Crystal & Symmetry & Theory & Result \\
\hline
BaMg3Ag & P63/mmc & r2SCAN & abs(C_Q) for Mg 5.99 MHz; highest-frequency Mg NQR line 1.66 MHz \\
C16H22Cl2N2O6PdS2 & P-1, no. 2 & r²SCAN+rVV10 & abs(C_Q) for S 34.9 MHz; highest-frequency S NQR line 17.9 MHz; principal EFG component V_zz at the Cl site 18.7 ×10²¹ V/m²; EFG asymmetry (Cl) 0.12; abs(C_Q) for Cl 37.0 MHz; highest-frequency Cl NQR line 18.5 MHz \\
F7KRb2V2 & I4/mmm, no. 139 & r²SCAN+U & abs(C_Q) for K 0.254 MHz; highest-frequency K NQR line 0.127 MHz; principal EFG component V_zz at the V site -0.79 ×10²¹ V/m²; EFG asymmetry (V) 0.00; abs(C_Q) for V 0.996 MHz; highest-frequency V NQR line 0.213 MHz \\
AsLaNiO & P4/nmm, no. 129 & r2SCAN & abs(C_Q) for Ni 4.61 MHz; highest-frequency Ni NQR line 2.30 MHz; principal EFG component V_zz at the As site 1.86 ×10²¹ V/m²; EFG asymmetry (As) 0.00; abs(C_Q) for As 14.0 MHz; highest-frequency As NQR line 6.99 MHz \\